Calculated properties

| crystal | system | theory | surface ionization potential [eV] |
|---|---|---|---|
| half-Heusler SnPtZr(110) surface | outermost layer SnPtZr, subsurface SnPtZr, from the bulk band edges | r2SCAN meta-GGA | 4.58 |